DFT results

r2SCAN+rVV10 gives non-crystalline 50.4Nb2O5·36.1WO3·13.5SiO2 (remark: a learned potential made the glass; the cells have voids) a lattice vibrational entropy at 300 K of 2.42 k_B per atom and a zero-point energy per atom of 75.1 meV/atom. r2SCAN+rVV10 gives amorphous Ge15Se75Te10 (remark: a learned potential made the glass) a lattice vibrational entropy at 300 K of 5.18 k_B per atom and a zero-point energy per atom of 25.5 meV/atom.